Calculated properties

Task: estimate the r²SCAN result for Ba5V2O4S8 (space group Cmce).
Answer: conventional cell volume (Z = 4) 1837 Å³

Q: What does GGA-PBEsol give for orthorhombic Mn-Fe-Pd compound Mn₄Fe₃Pd (space group Fmmm)?
A: The unit-cell volume is 368.4 Å³, the number of atoms in the cell is 32 and the volume per atom is 11.51 Å³.